Formula	Symmetry	Theory	Result
YGaC3	P6/mmm	DFT-r2SCAN	unit-cell volume 134.1 Å³; number of atoms in the cell 10
MoLi3O3F3	R3	DFT-PBEsol	unit-cell volume (hexagonal axes) 306.3 Å³; number of formula units Z 3
intermetallic PdAu3In	Cmcm	DFT-r2SCAN	unit-cell volume (20 atoms) 350.0 Å³
NiMnP2S6	C2	DFT (LDA)	unit-cell volume 344.5 Å³; number of formula units Z 2
PtPbH6 (platinum lead hydride)	R-3m	PET-OMat-S (machine-learned potential)	unit-cell volume (hexagonal axes, Z = 3) 252.2 Å³; volume per atom 10.51 Å³
CdTaNbO6 (cadmium tantalum niobium oxide)	Cm	DFT-r2SCAN	unit-cell volume (18 atoms) 241.5 Å³
MgSe2 (magnesium selenide)	C2/m	SCAN+rVV10	unit-cell volume (Z = 2) 145.1 Å³
Ag4CuIn	P3m1	SevenNet-0 (machine-learned potential)	unit-cell volume (6 atoms) 108.2 Å³
intermetallic MnFe5	P-3m1	MEAM (force field)	unit-cell volume 70.83 Å³; number of formula units Z 1
NiAs-type NiBi	P63/mmc	DFT-PBE	unit-cell volume 79.45 Å³; number of atoms in the cell 4; volume per atom 19.86 Å³
intermetallic Mg3HfPd4	P4/mmm	PET-OMat-S (machine-learned potential)	unit-cell volume (8 atoms) 135.4 Å³
Mg3HgO4 (magnesium mercury oxide)	P4/nmm	DFT-HSE06	unit-cell volume 176.2 Å³; number of formula units Z 2
intermetallic V2Co3Ni	C2	MACE-MPA-0 (machine-learned potential)	unit-cell volume (12 atoms) 136.1 Å³
intermetallic YMg3Pd2	Immm	DFT-r2SCAN	unit-cell volume (24 atoms) 496.6 Å³; volume per atom 20.69 Å³
In3GaN4 (indium gallium nitride)	P3m1	DFT-PBEsol	unit-cell volume 115.6 Å³; number of atoms in the cell 8
K4RbBH4	P-4m2	DFT-PBEsol	unit-cell volume 731.6 Å³; number of atoms in the cell 20; volume per atom 36.58 Å³
BaCuO2	Cmcm	DFT-PBE	unit-cell volume 275.1 Å³; number of formula units Z 4
MoO3	R3c	r²SCAN+rVV10	unit-cell volume (hexagonal axes, 24 atoms) 307.9 Å³
PtFeNi4	Pmmm	MACE-MPA-0 (machine-learned potential)	unit-cell volume 72.09 Å³; number of formula units Z 1
intermetallic Ni2AgAl	Fmmm	DFT-r2SCAN	unit-cell volume 203.9 Å³; number of formula units Z 4
HfCoAs	Pnma	DFT-r2SCAN	unit-cell volume 175.7 Å³; number of formula units Z 4
Lu6P3As2Bi	C2/m	PET-OMat-S (machine-learned potential)	unit-cell volume (24 atoms) 558.4 Å³
AlIn3P4 (aluminum indium phosphide)	P-43m	PET-OMat-S (machine-learned potential)	unit-cell volume 198.8 Å³; number of formula units Z 1; volume per atom 24.85 Å³
AgBiC2O6	R-3	DFT-r2SCAN	unit-cell volume (hexagonal axes) 392.7 Å³; number of atoms in the cell 30
CdPbMgO2ICl	Cm	DFT-r2SCAN	unit-cell volume 306.2 Å³; number of formula units Z 2
Al3GaAs4	P-43m	PBE+D3(BJ)	unit-cell volume 182.5 Å³; number of formula units Z 1
cubic SrZrO3	Pm-3m	DFT-PBEsol	unit-cell volume 70.45 Å³; number of atoms in the cell 5
intermetallic Ru2Pt	P-6m2	DFT-r2SCAN	unit-cell volume 84.71 Å³; number of atoms in the cell 6
ZnCuAl4O8 (zinc copper aluminum oxide)	F-43m	SevenNet-0 (machine-learned potential)	unit-cell volume 546.9 Å³; number of formula units Z 4; volume per atom 9.766 Å³
intermetallic Ru2ZnIn4Sn	P42/m	DFT-HSE06	unit-cell volume (Z = 2) 344.6 Å³
zinc-blende GaAs	F-43m	PBE+D3	unit-cell volume 185.6 Å³; number of formula units Z 4
intermetallic LaYAl4	F-43m	DFT-r2SCAN	unit-cell volume 512.9 Å³; number of formula units Z 4